| formula | space group | system | method | remark | result |
|---|---|---|---|---|---|
| SiSeS | Cmmm | - | r2SCAN+rVV10 | - | enthalpy of formation -0.61 eV per atom |
| CsAuS3 | C2/c | - | r2SCAN+rVV10 | - | rms vibrational amplitude of S in the a direction at 298 K 0.156 Å; root-mean-square displacement of sulfur atoms along b at 298 K 0.183 Å; u_rms,∥c(S, 298 K) 0.163 Å |
| ordered CuIn0.5Al0.5TeSe | P1 | - | PET-OMAD-S (machine-learned potential) | - | B_0 57 GPa |
| BeMgSe2 | I-42d | point defect Li_Mg, defect formation energy minimized over growth conditions | r2SCAN with HSE06 band edges | further charges may be stable | defect formation energy of the +1 charge state for E_F at the valence band edge 1.23 eV; defect formation energy of the 0 charge state for E_F at the valence band edge 0.82 eV; defect formation energy of the -1 charge state for E_F at the valence band edge 1.60 eV |